Simulation summary

DFT (r2SCAN) gives Pb3O(OH)2I2 in C2/m an average on-site harmonic force constant for lead of 102 N/m, an average on-site harmonic force constant for oxygen of 260 N/m, an average on-site harmonic force constant for hydrogen of 279 N/m and an average on-site harmonic force constant for iodine of 29 N/m.
DFT (r2SCAN) predicts that ScPd₂In₂ in P3̄m1, No. 164 has a ΔEf of -0.74 eV/atom.
r2SCAN with spin–orbit coupling predicts that CuHg₂InS₄ in Pmn2₁, No. 31 (remark: The undoped crystal's own electrons and holes change the coefficient by 10 μV/K or more up to 10¹⁹ per cm³ at 300 K, up to 10²⁰ at 600 K and up to 10²⁰ at 900 K, and the second set's often at heavier doping and lower temperature too. Those values, of which some even have their sign reversed, hang on the gap, and on giving electrons and holes the same relaxation time. r2SCAN usually makes a gap too narrow. HSE06 gives these bands a gap of 0.73 eV) has a relaxation-time-normalized electrical conductivity of the undoped crystal at room temperature of 0.56 ×10¹⁸ per Ω m s, a relaxation-time-normalized electrical conductivity of the undoped crystal at 600 K of 1.7 ×10¹⁸ per Ω m s and a relaxation-time-normalized electrical conductivity of the undoped crystal at 900 K of 3.2 ×10¹⁸ per Ω m s.
G₀W₀@r2SCAN, plus r2SCAN's shift by spin-orbit coupling predicts that RbY(TeO₃)₂ in Pnma, No. 62 (r²SCAN-relaxed geometry) has a calculated minimum vertical gap between the valence and conduction bands of 5.36 eV.
r2SCAN+rVV10 gives the KPrO₂ (101̄4)/rhombohedral GeTe (112̄0) interface a work per unit area to separate the interface into two free surfaces of 0.675 J/m², a d_min (film–substrate) of 1.80 Å and an interfacial dipole of -2.17 eV.
DFT (r2SCAN) gives TbCoSn in Pnma, No. 62 a ΔEf of -0.51 eV/atom.
DFT (r2SCAN) gives NbCo₂Ag in Pm3̄m, No. 221 (remark: doubtful: two programs disagree under PBEsol) a refractive index at 589 nm of 3.834 and an extinction coefficient at 193 nm of 2.166.
r2SCAN+rVV10 predicts that Cs₂PdAs₂ in Cmcm, No. 63 has an electron effective mass mn* (density of states) of 2.0 m0, an effective density of states for electrons at room temperature of 7.3e+19 cm⁻³, an energy difference between the first and second conduction bands of 0.22 eV, a mh of 1.4 m0, a valence-band density-of-states effective mass of 2.8 m0 and a VB effective density of states at room temperature of 1.2e+20 cm⁻³.
GAM gives Fe₅Co₃ in R3̄m, No. 166 a DOS within ~0.4 eV of EF of 0.477 states/eV per atom, a spin polarization around the Fermi energy of -42.68 % and a largest on-site spin moment of 2.883 μB.
DFT (r2SCAN) gives YMgZn in P6̄2m, No. 189 an a-axis resistivity at room temperature of 80 uOhm cm and an electrical resistivity along the c axis at room temperature of 25 uOhm cm.
DFT (r2SCAN) predicts that Mg₂Pd₂CuZn₅ in P4/mbm, No. 127 has an imaginary part of the interband dielectric function at 3 eV of 6.9 and an imaginary part of the interband dielectric function at 5 eV of 4.6.
DFT (r2SCAN) predicts that Y2ZrRh2 in Immm has a bare plasma frequency ωpl of 3.38 eV, a Fermi-surface rms average of vF of 3.31 ×10⁵ m/s, a ρ0 × λ of 15.9 ×10⁻¹⁶ Ω m², a minimum plasma energy ħω_p of 2.37 eV, a Drude plasma energy (maximum over directions) of 4.03 eV and a ρλ product along the best axis of 11.4 ×10⁻¹⁶ Ω m².